r2SCAN with HSE06 band edges predicts that Znᵢ in tetragonal sodium zinc phosphide NaZnP (P4/nmm, No. 129) (remark: further charges may be stable) has a transition level above valence band (+2/+1) of 0.62 eV, a transition level below conduction band (+2/+1) of 1.15 eV, a transition level above valence band (+1/0) of 0.92 eV, a transition level below conduction band (+1/0) of 0.85 eV, a transition level above valence band (0/-2) of 1.72 eV and a transition level below conduction band (0/-2) of 0.05 eV. r2SCAN with HSE06 band edges predicts that Rb_{Dy} in rhombohedral rubidium dysprosium oxide RbDyO₂ (R3̄m, No. 166) (remark: further charges may be stable; 4f levels left out) has a transition level above valence band (-1/-2) of 1.66 eV and a transition level below conduction band (-1/-2) of 3.41 eV.